1. TiPt5Si in P4/mmm: DFT (r2SCAN) shear modulus 104 GPa, modulus of elasticity in tension 273 GPa, lateral contraction ratio ν 0.31, D_calc 16.4 g/cm^3, bulk modulus B 246 GPa, universal elastic anisotropy (AU) 0.23
2. rhombohedral Al2P2Se6 in R3: r2SCAN+rVV10 shear modulus 10.0 GPa, modulus of elasticity in tension 27.1 GPa, lateral contraction ratio ν 0.36, D_calc 4.30 g/cm^3, bulk modulus B 25.0 GPa, universal elastic anisotropy (AU) 3.1
3. tetragonal intermetallic ZrIn3 in I4/mmm: DFT (r2SCAN) shear modulus 49.6 GPa, modulus of elasticity in tension 124 GPa, lateral contraction ratio ν 0.25, D_calc 8.12 g/cm^3, bulk modulus B 84.0 GPa, universal elastic anisotropy (AU) 0.11
4. orthorhombic intermetallic SrPdCd2 in Cmcm: DFT (r2SCAN) shear modulus 19.9 GPa, modulus of elasticity in tension 52.6 GPa, lateral contraction ratio ν 0.32, D_calc 7.23 g/cm^3, bulk modulus B 48.3 GPa, universal elastic anisotropy (AU) 0.52
5. monoclinic AgAs3O8 in C2/m: DFT (r2SCAN) shear modulus 26.6 GPa, modulus of elasticity in tension 67.1 GPa, lateral contraction ratio ν 0.26, D_calc 4.83 g/cm^3, bulk modulus B 19.4 GPa, universal elastic anisotropy (AU) 10
6. Er4PdGa12 in Im-3m: DFT (r2SCAN) shear modulus 60.2 GPa, modulus of elasticity in tension 148 GPa, lateral contraction ratio ν 0.23, D_calc 8.68 g/cm^3, bulk modulus B 89.8 GPa, universal elastic anisotropy (AU) 0.00
7. orthorhombic intermetallic NdPdSn in Pnma: DFT (r2SCAN) shear modulus 37.6 GPa, modulus of elasticity in tension 99.1 GPa, lateral contraction ratio ν 0.32, D_calc 8.70 g/cm^3, bulk modulus B 89.9 GPa, universal elastic anisotropy (AU) 0.22
8. Ba3As2S8 in P-3m1: r2SCAN+rVV10 shear modulus 20.0 GPa, modulus of elasticity in tension 51.2 GPa, lateral contraction ratio ν 0.28, D_calc 3.95 g/cm^3, bulk modulus B 38.1 GPa, universal elastic anisotropy (AU) 0.67